{"formula": "LaNiB3O7", "sg": "Cmme, no. 67", "xc": "r2SCAN+U", "mean atomic volume [Å3/atom]": 9}